Simulation summary

We ran r2SCAN on Ce3HfO8 (C2/c) and found that its magnetic moment is 0.00 μB/formula unit.
When Ta2Zr5Mg2N10 (R-3m) is calculated with r2SCAN, the magnetic moment is 0.00 μB per formula unit.
We ran PBEsol on Al2Co3Fe3V4 (I4/mmm) (remark: another spin order may be lower) and found that its total spin moment is 4.11 μB per formula unit.
When Ba2RuTaO6 (P4/mmm) is calculated with LDA (remark: another spin order may be lower), the magnetic moment is 0.55 μB per formula unit.
We ran r²SCAN+U+rVV10 on TcVBr2Cl4 (Cm) and found that its net moment per formula unit is 0.00 μB.
When Hg2Rh (I4/mmm) is calculated with r2SCAN, the total spin moment is 0.00 μB/formula unit.
We ran r2SCAN on VPd6Au (Fm-3m) and found that its total spin moment is 1.78 μB per formula unit.
We ran r2SCAN on Cr8CoCu3Se16 (P-4m2) and found that its magnetic moment is 19.16 μB/formula unit.
We ran r2SCAN on Sn3Al2Ir3Ru3Ta5Li2 (Imm2) and found that its total magnetic moment is 0.00 μB/formula unit.
When Na3ReCl7 (Cm) is calculated with r²SCAN+rVV10, the magnetic moment is 0.00 μB per formula unit.
We ran r²SCAN+rVV10 on Cu3Se2O6Cl2 (C2/m) and found that its magnetic moment per formula unit is 0.00 μB.
When K4GeSe4 (P21) is calculated with r²SCAN+rVV10, the magnetic moment per formula unit is 0.00 μB.